First-principles data

We ran r2SCAN meta-GGA on Sc2NbC2 (C2/c) and found that its unit cell volume (Z = 4) is 293.6 Å³.

We ran r2SCAN meta-GGA on ordered Rb2Te0.5S0.5Se2 (Cm) and found that its unit cell volume is 702.2 Å³, its number of atoms in the cell is 20 and its volume per atom is 35.11 Å³.

We ran OFR2 on KZrS2 (R-3m) and found that its unit cell volume (hexagonal axes) is 262.8 Å³ and its number of formula units Z is 3.

When RhAsS (P213) is calculated with r2SCAN meta-GGA, the unit cell volume (Z = 4) is 196.0 Å³.

We ran rVV10 on ScHBrI (P63mc) and found that its unit cell volume (Z = 2) is 175.0 Å³ and its volume per atom is 21.87 Å³.

We ran r2SCAN meta-GGA on NbPt3Si (I4/mmm) and found that its unit cell volume is 314.0 Å³ and its number of atoms in the cell is 20.

We ran r2SCAN+U on TiWCl6 (C2) and found that its unit cell volume is 413.0 Å³, its number of atoms in the cell is 16 and its volume per atom is 25.81 Å³.

When Zr4N5 (Cmcm) is calculated with r2SCAN meta-GGA, the unit cell volume (36 atoms) is 442.4 Å³ and the volume per atom is 12.29 Å³.

We ran DFT (PBEsol) on AgGaS2O8 (C2/m) and found that its unit cell volume (24 atoms) is 300.0 Å³.

When SnGe3Se3Te (Pm) is calculated with rev-vdW-DF2, the unit cell volume (8 atoms) is 207.3 Å³.

We ran DFT (PBE) on LiLaHfZrO6 (I-4) and found that its unit cell volume is 268.8 Å³ and its number of atoms in the cell is 20.

We ran HSE06 hybrid DFT on Pb2Lu2O5 (P21/m) and found that its unit cell volume is 285.8 Å³ and its number of atoms in the cell is 18.

We ran r2SCAN meta-GGA on SnGeSi4 (P2/m) and found that its unit cell volume is 553.0 Å³ and its number of formula units Z is 4.

When MnPd (Cmmm) is calculated with PET-OMat-S (machine-learned potential) (remark: not the ground state), the unit cell volume (12 atoms) is 180.7 Å³.

We ran r2SCAN meta-GGA on Pb2HgZn3O6 (P3m1) and found that its unit cell volume is 184.2 Å³, its number of formula units Z is 1 and its volume per atom is 15.35 Å³.

When Hg8Cd3WTe8S4 (Cm) is calculated with r2SCAN meta-GGA, the unit cell volume is 1532 Å³, the number of formula units Z is 2 and the volume per atom is 31.91 Å³.